{"formula": "V4O5F7", "sg": "P1", "xc": "r2SCAN+U", "energy above the ground-state hull [meV atom⁻¹]": 10, "ρ [g/cm3]": 3.51}
{"formula": "TlPuF4 (thallium plutonium fluoride)", "sg": "P4/mmm", "xc": "r2SCAN+U", "thallium electric field gradient (V_zz) [×10²¹ V/m²]": -9.92, "asymmetry parameter of the electric field gradient at Tl": 0.03, "fluorine electric field gradient (V_zz) [×10²¹ V/m²]": -2.93, "asymmetry parameter of the electric field gradient at F": 0.80}
{"formula": "Y-Fe-Ga compound Y4Fe4Ga", "sg": "C2/m", "xc": "r²SCAN", "mean net atomic charge of Y from Bader analysis [e]": 1.41, "mean net atomic charge of Fe from Bader analysis [e]": -1.16, "mean net atomic charge of Ga from Bader analysis [e]": -1.00}
{"formula": "α-V3S", "xc": "r²SCAN", "electron–phonon coupling constant λ": 0.62, "relative contribution of the three lowest phonon branches to λ [%]": 15, "T_c [K]": 4.6, "superconducting critical temperature T_c (anisotropic calculation) [K]": 4.8, "Tc (McMillan) [K]": 5.0, "critical temperature T_c estimated with the Allen–Dynes equation [K]": 5.2}
{"formula": "Cs6OTe2", "sg": "Fm-3m", "xc": "PBEsol", "average electron effective mass [mₑ]": 0.30}
{"formula": "Sr-Pt-Ga compound Sr3Pt7Ga2", "sg": "R-3m", "xc": "r²SCAN", "unscreened Drude plasma frequency ħω_p [eV]": 3.31, "unscreened plasma energy (minimum over polarisation directions) [eV]": 2.81, "lowest plasmon energy ħω_pl [eV]": 12.02, "negative of the ratio of the real to the imaginary part of the permittivity at 633 nm": 0.23, "percentage of solar radiation absorbed by an opaque slab [%]": 38, "visible light transmittance of a 10 nm film [%]": 24}
{"formula": "NbOI2Br", "sg": "C2", "xc": "r2SCAN+rVV10", "n-type DOS effective mass [mₑ]": 10, "N_C (300 K) [per cm³]": 8.4e+20, "energy offset of the second conduction band from the first [eV]": 0.04, "m_h* [mₑ]": 2.0, "hole DOS effective mass [mₑ]": 3.7, "effective density of states in the valence band at room temperature [per cm³]": 1.8e+20}
{"formula": "Sc3CoAu", "sg": "Fmmm", "xc": "r²SCAN", "per-atom electron population of the occupied Sc(3d) states": 1.9, "E_F-referenced center of mass of the occupied Sc 3d partial DOS [eV]": -1.68, "per-atom electron population of the occupied Co(3d) states": 8.0, "E_F-referenced center of mass of the occupied Co 3d partial DOS [eV]": -1.87, "per-atom electron population of the occupied Au(5d) states": 9.6, "E_F-referenced center of mass of the occupied Au 5d partial DOS [eV]": -5.20}
{"formula": "dysprosium oxysulfide (Dy2O2S)", "sg": "P-3m1", "case": "valence-band holes", "xc": "HSE06", "S at carrier concentration 1e+18 cm⁻³ and T = 600 K [uV/K]": 688, "S at carrier concentration 1e+19 cm⁻³ and T = 600 K [uV/K]": 489, "S at carrier concentration 1e+20 cm⁻³ and T = 600 K [uV/K]": 292, "S at carrier concentration 1e+21 cm⁻³ and T = 600 K [uV/K]": 106}
{"formula": "Cd3SeS2", "sg": "Fdd2", "case": "Se antisite on the S site (SeS), Wyckoff 8a (0, 0, 0.13), at the chemical potential limit that most favors the defect", "xc": "r2SCAN+rVV10 with HSE06 band edges", "formation energy at the VBM for charge state +2 [eV]": 0.91, "formation energy at the VBM for charge state 0 [eV]": 0.03}
{"formula": "C9H8INO2S", "sg": "P-1", "case": "at p = 1.5 GPa", "xc": "PET-MAD-S 1.6+D3(BJ) (machine-learned potential)", "remark": "without LO-TO splitting", "highest-frequency Γ mode without LO–TO splitting [cm⁻¹]": 3154}
{"formula": "ordered MgHfAs0.5P1.5", "sg": "Pm", "xc": "r²SCAN", "mean As–neighbor distance (6 nearest neighbors) [Å]": 2.709, "mean P–neighbor distance (6 nearest neighbors) [Å]": 2.667}
{"formula": "La(111)/LaScO3(100)", "xc": "r2SCAN+rVV10", "remark": "this method failed a lab check: a work of adhesion's change between two substrates", "interface separation energy [J m-2]": 1.50, "work of adhesion W_ad (at most 2γ_metal) [J m-2]": 1.50, "contact angle θ [degrees]": 41}
{"formula": "MoS2", "sg": "P-6m2", "xc": "r2SCAN + SOC", "valence-band spin splitting Δ_v [meV]": 0.00, "conduction band spin-splitting energy [meV]": 11}
{"formula": "La-Zn-Al compound LaZn2Al2", "sg": "I4/mmm", "case": "(001)-oriented surface, La termination above Zn", "xc": "r²SCAN", "electron work function [eV]": 2.5}
{"formula": "titanium tin carbide MAX phase", "xc": "rVV10", "E_f [eV per atom]": -0.7}
{"formula": "Pb2MgUO6", "sg": "P21/c", "xc": "r²SCAN", "V/N [A^3/atom]": 14}
{"formula": "La2InGe", "sg": "P4/mmm", "xc": "PBEsol", "lowest q = 0 optical phonon frequency ν_opt (minus sign if imaginary) [cm⁻¹]": 66.39}
{"formula": "CaCuSeF", "sg": "P4/nmm", "xc": "r²SCAN", "energy above the ground-state hull [meV atom⁻¹]": 11, "E_coh [eV per atom]": 4.57, "ρ [g/cm3]": 5.13}
{"formula": "Al2Te2Se", "sg": "Imm2", "xc": "r2SCAN+rVV10", "energy above the ground-state hull [meV atom⁻¹]": 22, "E_coh [eV per atom]": 3.71, "ρ [g/cm3]": 4.33, "E_form (SOC) [eV per atom]": -0.660}
{"formula": "a-(HfO2)0.647(Al2O3)0.116(ZrO2)0.197(Nb2O5)0.04", "xc": "r2SCAN+rVV10", "remark": "a learned potential made the glass", "mean Born effective charge of aluminum [e]": 3.04, "mean Born effective charge of hafnium [e]": 4.96, "mean Born effective charge of niobium [e]": 5.54, "mean Born effective charge of oxygen [e]": -2.39, "mean Born effective charge of zirconium [e]": 5.05}
{"formula": "Au2P2Se6", "sg": "C2/m", "xc": "r2SCAN+rVV10", "average QTAIM atomic volume of Au [Å³]": 21.8, "average QTAIM atomic volume of P [Å³]": 15.0, "average QTAIM atomic volume of Se [Å³]": 29.0}
{"formula": "Cs3YAc2Se6 (cesium yttrium actinium selenide)", "sg": "C2/m", "xc": "r2SCAN+rVV10", "E_f [eV per atom]": -2.1}
{"formula": "Ba2Ca2Ga3", "sg": "C2/m", "xc": "r²SCAN", "ρ [g/cm3]": 3.94}